RuScZr (No. 12), 99Ru Mössbauer spectrum | r²SCAN | isomer shift against Ru metal (Ru): 0.29 mm/s | quadrupole coupling (Ru): -1.19 mm/s | field gradient Vzz (Ru): -15.4 ×10²¹ V/m² | field gradient's asymmetry (Ru): 0.64